Simulation summary

Fe1 Nb1 Se2 (P2$_1$/c, #14) by PBEsol+DMFT => Sommerfeld coefficient 37.860 mJ/(mol K²)
Ge1 P1 Ru2 Sr1 (I4mm, #107) by PBEsol+DMFT => Sommerfeld coefficient 5.705 mJ/(mol K²)
Co1 S1 Sn1 (P2$_1$/c, #14) by r²SCAN => heat capacity at constant volume (50 K) 12.9 J/(mol K), heat capacity at constant volume (100 K) 36.0 J/(mol K), heat capacity at constant volume (200 K) 59.1 J/(mol K), heat capacity at constant volume (298 K) 66.9 J/(mol K), heat capacity at constant volume (600 K) 72.6 J/(mol K), heat capacity at constant volume (1000 K) 74.1 J/(mol K)
Ga2 Pd2 Y1 Zn1 (P$\bar{3}$m1, #164) by PBEsol+DMFT => Sommerfeld coefficient 5.652 mJ/(mol K²)
Cu1 S4 Sn1 V1 (Imma, #74) by r²SCAN => E$_{hull}$ 0.0 meV/atom, cohesive energy of the solid 4.14 eV atom⁻¹, total DOS at the Fermi energy 0.19 per eV per atom, γ$_{bare}$ 3.22 mJ/(mol K²), theoretical density 4.50 g/cm3, formation energy E$_f$ calculated with spin–orbit coupling (SOC) -0.763 eV atom⁻¹
Bi6SeO12 (R-3) by r²SCAN => heat capacity at constant volume (50 K) 106 J/(mol K), heat capacity at constant volume (100 K) 209 J/(mol K), heat capacity at constant volume (200 K) 336 J/(mol K), heat capacity at constant volume (298 K) 395 J/(mol K), heat capacity at constant volume (600 K) 450 J/(mol K), heat capacity at constant volume (1000 K) 466 J/(mol K)
Sb1 Sc4 Se2 Te1 (P2/m, #10) by r²SCAN => E$_{hull}$ 49 meV/atom, cohesive energy of the solid 4.75 eV atom⁻¹, total DOS at the Fermi energy 0.53 per eV per atom, γ$_{bare}$ 9.92 mJ/(mol K²), theoretical density 5.34 g/cm3, formation energy E$_f$ calculated with spin–orbit coupling (SOC) -1.501 eV atom⁻¹
F6 Mn1 Ni1 (R$\bar{3}$, #148) by r²SCAN+U, quasi-harmonic to first order, at constant pressure, with the electrons' part, if any => heat capacity at constant pressure at 300 K (r2SCAN+U) 161.6 J/(mol K)
Sb2 Sc1 Zr3 (I4mm, #107) by r²SCAN => heat capacity at constant volume (50 K) 45.6 J/(mol K), heat capacity at constant volume (100 K) 101.4 J/(mol K), heat capacity at constant volume (200 K) 134.4 J/(mol K), heat capacity at constant volume (298 K) 142.2 J/(mol K), heat capacity at constant volume (600 K) 147.6 J/(mol K), heat capacity at constant volume (1000 K) 148.8 J/(mol K)
Nb3ZnIn2 (P4/mmm) by PBEsol+DMFT => Sommerfeld coefficient 7.260 mJ/(mol K²)
Ba2ZnTeO6 (Fm-3m) by PET-OMAD-S (machine-learned potential) => lowest zone-center optical phonon frequency (negative if imaginary) 78.68 cm⁻¹, α$_V$/3 (300 K) 13.76 ppm/°C, average Grüneisen parameter at 300 K 2.042, molar heat capacity at constant pressure and 300 K 215.4 J/(mol K), entropy at 298.15 K 256.4 J/(mol K)
BaRh2Si2 (I4/mmm) by r²SCAN => E$_{hull}$ 20 meV/atom, cohesive energy of the solid 5.39 eV atom⁻¹, total DOS at the Fermi energy 0.23 per eV per atom, γ$_{bare}$ 2.70 mJ/(mol K²), theoretical density 6.43 g/cm3
Co1 Ga1 Ge1 (F$\bar{4}$3m, #216) by GGA-PBEsol => lowest zone-center optical phonon frequency (negative if imaginary) 184.5 cm⁻¹, α$_V$/3 (300 K) 12.91 ppm/°C, average Grüneisen parameter at 300 K 1.957, molar heat capacity at constant pressure and 300 K 73.59 J/(mol K), entropy at 298.15 K 101.79 J/(mol K)
C1 Hf1 N1 Nb1 (P4/mmm, #123) by PBEsol+DMFT => Sommerfeld coefficient 3.784 mJ/(mol K²)
Sr12Pd6In (Im-3) by r²SCAN => E$_{hull}$ 56 meV/atom, cohesive energy of the solid 3.01 eV atom⁻¹, total DOS at the Fermi energy 0.51 per eV per atom, γ$_{bare}$ 22.8 mJ/(mol K²), theoretical density 4.54 g/cm3
Cu1 In1 Se2 (P3m1, #156) by r²SCAN+rVV10 => E$_{hull}$ 67 meV/atom, cohesive energy of the solid 3.52 eV atom⁻¹, total DOS at the Fermi energy 0.11 per eV per atom, γ$_{bare}$ 1.00 mJ/(mol K²), theoretical density 5.76 g/cm3; vs observed: Cu1 In1 Se2 (I-42d): cohesive energy 3.239 eV per atom (heat of atomization); Cu1 In1 Se2 (chalcopyrite, I-42d): density 5.77 g/cm³
Ga4 La1 Pd1 Ru2 (R$\bar{3}$m, #166) by r²SCAN => E$_{hull}$ 102 meV/atom, cohesive energy of the solid 4.50 eV atom⁻¹, total DOS at the Fermi energy 0.53 per eV per atom, γ$_{bare}$ 10.08 mJ/(mol K²), theoretical density 8.61 g/cm3
Bi1 C1 La3 (Pm$\bar{3}$m, #221) by r²SCAN+rVV10 => E$_{hull}$ 18 meV/atom, cohesive energy of the solid 5.24 eV atom⁻¹, total DOS at the Fermi energy 0.73 per eV per atom, γ$_{bare}$ 8.60 mJ/(mol K²), theoretical density 7.53 g/cm3, formation energy E$_f$ calculated with spin–orbit coupling (SOC) -0.642 eV atom⁻¹
D022-TiGa$_3$ by r²SCAN with the coupling to phonons => Sommerfeld coefficient γ (r2SCAN, SOC-corrected where applicable) 3.75 mJ/(mol K²); vs observed: Sommerfeld coefficient 3.6 mJ/(mol K²) (tetragonal)
FeIr4 (I4/m) by r²SCAN => E$_{hull}$ 19 meV/atom, cohesive energy of the solid 6.71 eV atom⁻¹, total DOS at the Fermi energy 0.74 per eV per atom, γ$_{bare}$ 8.70 mJ/(mol K²), theoretical density 19.76 g/cm3, formation energy E$_f$ calculated with spin–orbit coupling (SOC) -0.081 eV atom⁻¹
Zn$_{0.52}$In$_{0.29}$Si$_{0.19}$O$_{1.335}$ glass by r²SCAN+rVV10 (remark: a learned potential made the glass) => vibrational entropy at 300 K 2.55 k_B per atom, vibrational zero-point energy 69.2 meV/atom
Ge1 Hf3 Ru3 Si2 (P$\bar{6}$2m, #189) by r²SCAN => E$_{hull}$ 58 meV/atom, cohesive energy of the solid 6.57 eV atom⁻¹, total DOS at the Fermi energy 0.38 per eV per atom, γ$_{bare}$ 8.01 mJ/(mol K²), theoretical density 11.3 g/cm3, formation energy E$_f$ calculated with spin–orbit coupling (SOC) -0.888 eV atom⁻¹
B4 Mg1 N2 Sc2 Ti1 (R$\bar{3}$m, #166) by a learned potential, harmonic, at constant volume, without any electrons' part, on a structure that the potential relaxed and DFT didn't => constant-volume heat capacity C$_V$ at 298 K (MLIP, harmonic approximation) 164 J/(mol K)
Ag1 Cu3 Y2 (P4mm, #99) by r²SCAN => E$_{hull}$ 98 meV/atom, cohesive energy of the solid 3.96 eV atom⁻¹, total DOS at the Fermi energy 0.38 per eV per atom, γ$_{bare}$ 5.34 mJ/(mol K²), theoretical density 7.16 g/cm3
Ru1 Ti1 (R$\bar{3}$m, #166) by GGA-PBEsol => α$_V$/3 (300 K) 6.381 ppm/°C, average Grüneisen parameter at 300 K 1.668, molar heat capacity at constant pressure and 300 K 46.14 J/(mol K), entropy at 298.15 K 52.26 J/(mol K)
Cu1 Ga4 La5 (P4/mmm, #123) by r²SCAN => E$_{hull}$ 79 meV/atom, cohesive energy of the solid 4.00 eV atom⁻¹, total DOS at the Fermi energy 0.77 per eV per atom, γ$_{bare}$ 18.2 mJ/(mol K²), theoretical density 6.54 g/cm3
Al1 Cr1 O4 (Cmmm, #65) by r²SCAN+U => E$_{hull}$ 105 meV/atom, total DOS at the Fermi energy 0.19 per eV per atom, γ$_{bare}$ 2.64 mJ/(mol K²), theoretical density 4.36 g/cm3
Ba3 Ga2 Pt4 (C2/m, #12) by r²SCAN => E$_{hull}$ 44 meV/atom, cohesive energy of the solid 4.70 eV atom⁻¹, total DOS at the Fermi energy 0.40 per eV per atom, γ$_{bare}$ 8.46 mJ/(mol K²), theoretical density 9.52 g/cm3, formation energy E$_f$ calculated with spin–orbit coupling (SOC) -0.828 eV atom⁻¹
Ce1 Ge1 Ti1 (I4/mmm, #139) by PET-OMat, by thermodynamic integration => melting point predicted by a universal machine-learning interatomic potential 1301 K, ΔH$_{fus}$ (uMLIP) 48.3 kJ/mol, solid-to-liquid volume change predicted by a foundation-model potential -1.2 %
ordered Hf$_{0.5}$Ti$_{0.5}$Al (P4/mmm, #123), +4.5% shear strain between [001] and [110] by PBEsol+DMFT => Sommerfeld coefficient 4.654 mJ/(mol K²)
Sc3MgFe (Pmma) by r²SCAN => E$_{hull}$ 114 meV/atom, cohesive energy of the solid 3.64 eV atom⁻¹, total DOS at the Fermi energy 0.74 per eV per atom, γ$_{bare}$ 8.80 mJ/(mol K²), theoretical density 3.35 g/cm3
O12 Pa1 Rb2 W3 (R$\bar{3}$m, #166) by r²SCAN => E$_{hull}$ 46 meV/atom, cohesive energy of the solid 6.27 eV atom⁻¹, total DOS at the Fermi energy 0.35 per eV per atom, γ$_{bare}$ 14.8 mJ/(mol K²), theoretical density 6.49 g/cm3, formation energy E$_f$ calculated with spin–orbit coupling (SOC) -2.613 eV atom⁻¹